Computed values

NbNS (space group Pmmn, No. 59) by r2SCAN+D4 -> cell volume 104.6 Å³, number of formula units Z 2
Mg3CdTe4 (space group Pmn21) by HSE06+D3 -> volume of the unit cell 518.1 Å³, number of atoms in the cell 16, volume per atom 32.38 Å³
Ca2Pb4Te3Se3 (space group Pmmm, No. 47) by PET-OMat-S (machine-learned potential) -> conventional cell volume 384.1 Å³, number of formula units Z 1
RhCu47Sn16 (space group Cm, No. 8) by r2SCAN -> cell volume V (128 atoms) 1801 Å³
In2GaAs3 (space group I-4m2, No. 119) by PET-OMat-S (machine-learned potential) -> unit cell volume 331.9 Å³, number of formula units Z 2
Mg3Ir3Cu2B (space group P-62m, No. 189) by r2SCAN -> unit cell volume 119.4 Å³, number of atoms in the cell 9
LiBSiO4 (space group I-4, No. 82) by optPBE-vdW -> unit-cell volume (Z = 2) 135.0 Å³
CsNaSn2Sb2 (space group R3m) by r2SCAN+rVV10 -> unit cell volume (hexagonal axes) 647.3 Å³, number of formula units Z 3
Ti2ON2 (space group Iba2, No. 45) by r2SCAN -> cell volume 837.6 Å³, number of formula units Z 16, volume per atom 10.47 Å³
RbNa2Te4 (space group C2/c, No. 15) by r2SCAN+rVV10 -> conventional cell volume 949.2 Å³, number of formula units Z 4
Hf3Ti2N5 (space group R-3m, No. 166) by PBE -> cell volume (hexagonal axes) 326.4 Å³, number of atoms in the cell 30
CaAcN3 (space group Cm) by PBEsol -> unit cell volume (Z = 2) 158.0 Å³, volume per atom 15.80 Å³